First-principles data

At the ensemble Monte Carlo (on r2SCAN's valleys corrected by HSE06) level, the sodium aluminum sulfide NaAlS2 in I-42d shows a relative decrease in electron velocity between the peak-velocity field and twice that field of 23 %, a maximum of the electron velocity–field curve of 1.51 10⁷ cm/s, an E-field to attain 90% of max. electron velocity of 170 kV/cm, an electron drift mobility in the field direction from Monte Carlo simulation of 120 cm2/V·s, a field Ep at the maximum of the electron velocity-field characteristic of 230 kV/cm and an average energy per electron in an electric field of 100 kV/cm of 0.062 eV.